Computed values

At the r2SCAN+rVV10 level, CeZrSe4 (C2/m) shows an electron mass within layers of 10 m_e, an electron density of states mass of 8.2 m_e, an effective density of conduction states at 300 K of 5.9e+20 per cm³, a distance to the next conduction band of 0.07 eV, a hole mass of 1.4 m_e and a hole mass within layers of 2.3 m_e.

According to r2SCAN+U, V(PO4)(OH) (C2/c) has a formation energy of -2.24 eV/atom.

According to r2SCAN with HSE06 band edges, a phosphorus-on-nitrogen substitution in Si2(CN2)N2 (#41) (site 8b, x/a = 0.03, y/b = 0.09, z/c = 0.06) (remark: further charges may be stable) has a unpaired electrons (charge +2) of 0.00, a unpaired electrons (charge +1) of 1 and a unpaired electrons (charge 0) of 0.00.

At the HSE06 level, CoNi2InC (#123) shows a calculated band gap of 0.00 eV.

According to r2SCAN, Sr2CuGa3 (#69) has a magnetic moment of 0.00 μB/atom.

At the HSE06 level, BaTe3O8 (C2/c) shows a calculated band gap of 4.07 eV.

At the r2SCAN+rVV10 level, Rb4DyHo3Se8 (R-3m) shows a hole mass (in the ab plane) of 0.49 m_e and a hole mass (along c) of 3.5 m_e.

At the r2SCAN with HSE06 band edges level, interstitial cadmium in MgCdO2 (#166) (under the most favorable growth conditions for the defect) (remark: further charges may be stable) shows a formation energy with Fermi level in mid gap of 4.82 eV.

According to r2SCAN, the (100) LaSnO surface (#129) (terminated by half a plane of LaSnO, with LaSnO beneath) has a tensile surface stress averaged over directions of -0.7 N/m.

At the r2SCAN+SOC level, fluorite-type PtSn2 (#225) shows a density of states within about 0.2 eV of the Fermi level of 0.314 states/eV per atom and a mean Fermi velocity of 8.591 10⁵ m/s.

At the r2SCAN with HSE06 band edges level, an aluminum-on-magnesium substitution in Mg3ZnO4 (#65) (Wyckoff site 2a, (x, y, z) = (0, 0, 0), atomic chemical potentials minimizing the defect formation energy) shows a formation energy with Fermi level in mid gap of -0.10 eV.

At the HSE06 level, a vacant tellurium site in Ge5Te4S (#44) (Wyckoff 4d, x = 0, y = 0.1, z = 0.13) (remark: further charges may be stable) shows a transition level above valence band (0/-1) of 0.00 eV and a transition level below conduction band (0/-1) of 0.55 eV.